Computed values

Formula  Symmetry  Case  Theory  Enthalpy relative to the C2/m structure [meV/atom]
NbWMo  P3m1  at 16 GPa  MACE-MPA-0 (machine-learned potential)  5.35